Co3N (tricobalt nitride) (space group P6322, #182), spins alternating (0001) planes
functional: WC
density of states within about 0.2 eV of the Fermi energy: 1.453 states/eV per atom
largest single-site spin moment (m_max): 0.796 μB

Ca2Sb (space group P4/nmm, #129), on the lattice of Y2Sb
functional: HSE06
density of states within about 0.2 eV of the Fermi energy: 0.821 states/eV per atom